DFT results

trigonal Ti3O (P-31c, trigonal)
functional: DFT-r2SCAN
conventional cell volume: 216.0 Å³
number of formula units Z: 4

orthorhombic ScMo2AlIn3 (Fmm2, orthorhombic)
functional: DFT-PBEsol
cell volume V: 525.3 Å³
number of formula units Z: 4

monoclinic Eu2P2O7 (C2/m, monoclinic)
functional: r2SCAN+rVV10
unit cell volume: 318.3 Å³
number of atoms in the cell: 22
volume per atom: 14.47 Å³

tetragonal Li2Mn3Te4 (I-42m, tetragonal)
functional: r2SCAN+rVV10
unit-cell volume (18 atoms): 513.4 Å³
volume per atom: 28.52 Å³

CaIrBi2 (P4/nmm)
functional: r2SCAN+rVV10
cell volume V: 198.1 Å³
number of atoms in the cell: 8

Sc4N (Cmce)
functional: DFT-r2SCAN
unit-cell volume (Z = 4): 397.3 Å³

Pb8Zn3F22 (P1)
functional: DFT-r2SCAN
unit cell volume (Z = 2): 967.6 Å³
volume per atom: 14.66 Å³

Ag6AuBi (P4/mmm)
functional: DFT-r2SCAN
cell volume V: 151.0 Å³
number of formula units Z: 1

hexagonal Y2CuAs2 (P63/mmc, hexagonal)
functional: DFT-r2SCAN
unit cell volume: 209.8 Å³
number of formula units Z: 2

rhombohedral AlMg2SbO6 (R3, rhombohedral)
functional: DFT-r2SCAN
unit-cell volume (hexagonal axes): 300.5 Å³
number of formula units Z: 3
volume per atom: 10.02 Å³

tetragonal CaRuSi2 (P4/mmm, tetragonal)
functional: optB88-vdW
conventional cell volume: 66.46 Å³
number of atoms in the cell: 4

orthorhombic KAuFeF5 (Imma, orthorhombic)
functional: PBE+U
unit cell volume (Z = 4): 560.6 Å³

Sr2ZrMnO6 (Fm-3m)
functional: MS-B86bl
remark: not the ground state
conventional cell volume (40 atoms): 506.9 Å³

scheelite-type CaMoO4 (I41/a, tetragonal)
functional: DFT-PBEsol
unit cell volume (24 atoms): 306.9 Å³

tetragonal YB4 (P4/mbm, tetragonal)
functional: PET-OMat-S (machine-learned potential)
conventional cell volume (20 atoms): 202.9 Å³

trigonal Sn3C2Si3 (P3m1, trigonal)
functional: DFT-r2SCAN
cell volume V: 147.8 Å³
number of formula units Z: 1
volume per atom: 18.48 Å³